First-principles data

Ir3Ge (I4/mcm) was studied in PET-OMat-S (machine-learned potential), where its conventional cell volume equals 233.7 Å³ and its number of formula units Z equals 4.
AmO2 (Fm-3m) was studied in r2SCAN meta-GGA, where its volume of the conventional unit cell equals 155.2 Å³ and its number of atoms in the cell equals 12.
Within r2SCAN meta-GGA, ZrNH (P6̄2m) is found to have a cell volume V (9 atoms) of 81.72 Å³ and a volume per atom of 9.080 Å³.
Within MACE-MPA-0 (machine-learned potential), GaB₂Sb₃ (P3m1) is found to have a volume of the unit cell of 259.3 Å³ and a number of formula units Z of 2.
CrVO4-type PVO₄ was studied in DFT (PBE) (remark: not the ground state), where its unit cell volume (24 atoms) equals 266.6 Å³ and its volume per atom equals 11.11 Å³.
Within SevenNet-0 (machine-learned potential), GaAl4BN6 (P3m1) is found to have a unit-cell volume of 120.5 Å³ and a number of formula units Z of 1.
Ta₆C₅ (C2/m) was studied in r2SCAN meta-GGA, where its unit cell volume equals 263.3 Å³ and its number of formula units Z equals 2.
TiVSnC (P3̄m1) was studied in r²SCAN+rVV10, where its conventional cell volume (8 atoms) equals 112.2 Å³ and its volume per atom equals 14.03 Å³.